ordered In0.25Al0.75P [P-43m] | MACE-MPA-0 (machine-learned potential) | volume of the conventional unit cell: 176.8 Å³ | number of atoms in the cell: 8 | volume per atom: 22.10 Å³
TiTeCl3F5 [Cm] | r²SCAN+D3 | unit cell volume (Z = 2): 361.4 Å³
Mn2PI [P-6m2] | PET-OMat-S (machine-learned potential) (remark: not the ground state) | unit cell volume (4 atoms): 77.17 Å³
NaTl2PS4 [I-42m] | r²SCAN+rVV10 | cell volume: 395.5 Å³ | number of formula units Z: 2